Crystal & Space group & Theory & Sa (undoped, 900 K) [μV K⁻¹] & Thermopower S (undoped, b direction, 900 K) [μV K⁻¹] & Seebeck coefficient Sc of the undoped material at 900 K [μV K⁻¹] \\
\hline
As1 In1 S3 & Cmc21, no. 36 & HSE06 + SOC & -291 & -854 & 266 \\